| formula | space group | functional | result |
|---|---|---|---|
| HgNa4P2 | R-3m | r²SCAN+rVV10 shifted to the HSE06 gap | refractive index perpendicular to the c axis at 589 nm 2.38; refractive index at 589 nm for light polarized along c 3.66 |
| BiBr6CuK | C2 | r²SCAN+rVV10 shifted to the HSE06 gap | 589 nm refractive index along an indicatrix axis inclined at 35° to a 1.86; n (λ = 589 nm, E at 40° to c) 2.22; refractive index along the b axis at 589 nm 2.37 |
| BaMnF5 | P212121 | r²SCAN+U shifted to the HSE06 gap | refractive index along the a axis at 589 nm 1.60; refractive index along the b axis at 589 nm 1.58; refractive index at 589 nm for light polarized along c 1.62 |
| F7Sb2 | P2_1/m | r²SCAN+rVV10 shifted to the HSE06 gap | 589 nm refractive index along an indicatrix axis inclined at 31° to a 1.62; n (λ = 589 nm, E at 26° to c) 1.69; refractive index along the b axis at 589 nm 1.70 |
| C22H30CdCl2N10O6S2 | P-1 | r²SCAN+rVV10 shifted to the HSE06 gap | n (λ = 589 nm, E at 29° to c) 1.62; refractive index at 589 nm in a direction 46° from the b axis 1.90; 589 nm refractive index along an indicatrix axis inclined at 35° to a 2.55 |
| GeNi2O6Pb | R3 | r²SCAN+U shifted to the HSE06 gap | refractive index perpendicular to the c axis at 589 nm 2.52; refractive index at 589 nm for light polarized along c 2.49 |
| K4AgAuP2 | C2/m | r²SCAN+rVV10 shifted to the HSE06 gap | refractive index along the b axis at 589 nm 2.55; 589 nm refractive index along an indicatrix axis inclined at 12° to a 3.21; n (λ = 589 nm, E at 13° to c) 4.18 |
| Rb2LiTlTe2 | Ibam | r²SCAN+rVV10 shifted to the HSE06 gap | refractive index along the a axis at 589 nm 3.01; refractive index along the b axis at 589 nm 2.67; refractive index at 589 nm for light polarized along c 2.94 |
| Ba3I3N | C2/m | r²SCAN+rVV10 shifted to the HSE06 gap | n (λ = 589 nm, E at 22° to c) 2.06; 589 nm refractive index along an indicatrix axis inclined at 36° to a 2.13; refractive index along the b axis at 589 nm 2.16 |
| KNaNbBr6 | P-31c | r²SCAN+rVV10 shifted to the HSE06 gap | refractive index perpendicular to the c axis at 589 nm 1.87; refractive index at 589 nm for light polarized along c 1.90 |
| NaO2 | Pbca | r²SCAN shifted to the HSE06 gap | refractive index along the a axis at 589 nm 2.60; refractive index along the b axis at 589 nm 2.32; refractive index at 589 nm for light polarized along c 2.68 |